Calculated properties

Calculations on Sr2CuO2Br [No. 166] with r2SCAN with HSE06 band edges (remark: only lower bounds) yield a p-type Fermi-level pinning energy relative to the valence band maximum of 0.46 eV and an n-type Fermi-level limit below the conduction band edge of 1.20 eV.